First-principles data

* monoclinic CuAlZrSiN4 (Pc), C substituting for N: the study of a defect in DD-RSH-CAM (with r2SCAN's lattice and size correction) defect acceptor level above the VBM (DD-RSH-CAM) 2.02 eV, deepest defect level from the nearest band edge (DD-RSH-CAM) 1.91 eV